Calculated properties

1. Bi(SO4)F [Pnma]: hybrid DFT (HSE06) computed minimum direct band gap 5.75 eV, computed Eg (with SOC) 4.33 eV, computed SOC-corrected minimum direct gap 4.36 eV
2. Sr2BiAlO6 [P21/c]: DFT (r2SCAN) computed minimum direct band gap 1.52 eV, computed Eg (with SOC) 1.55 eV
3. Sn2SeCl2 [R-3m]: hybrid DFT (HSE06) computed minimum direct band gap 1.48 eV, computed Eg (with SOC) 1.42 eV, computed SOC-corrected minimum direct gap 1.42 eV
4. C6H6AsBrO3 [P2_1/c]: hybrid DFT (HSE06) computed minimum direct band gap 4.99 eV, computed Eg (with SOC) 4.96 eV
5. perovskite CoInO3 [Pnma]: hybrid DFT (HSE06) computed minimum direct band gap 3.03 eV, computed Eg (with SOC) 3.03 eV
6. LuS2 [Immm]: DFT (r2SCAN) computed minimum direct band gap 1.40 eV
7. MgAl2GeO6 [C2/c]: DFT (r2SCAN) computed minimum direct band gap 3.55 eV
8. Rb2CePd3F12 [R-3m]: hybrid DFT (HSE06) computed minimum direct band gap 3.27 eV, computed Eg (with SOC) 3.08 eV
9. C16H24CaN6O10S4 [P-1]: r2SCAN+rVV10 computed minimum direct band gap 2.83 eV
10. BaNb2F12 [P1]: hybrid DFT (HSE06) computed minimum direct band gap 6.93 eV, computed Eg (with SOC) 6.91 eV
11. KAg2RhCl8 [P-1]: hybrid DFT (HSE06) computed minimum direct band gap 0.98 eV
12. Ag2ZnGeTeS3 [Cm]: hybrid DFT (HSE06) computed minimum direct band gap 1.10 eV
13. K2CdBe2S4 [C2/m]: hybrid DFT (HSE06) computed minimum direct band gap 3.38 eV, computed Eg (with SOC) 3.36 eV
14. SrInNbO5 [C2/c]: hybrid DFT (HSE06) computed minimum direct band gap 4.20 eV, computed Eg (with SOC) 4.18 eV
15. Li6AgF12 [R-3]: hybrid DFT (HSE06) computed minimum direct band gap 0.33 eV
16. AsSeCl [P2_1/c]: hybrid DFT (HSE06) computed minimum direct band gap 2.43 eV, computed Eg (with SOC) 2.37 eV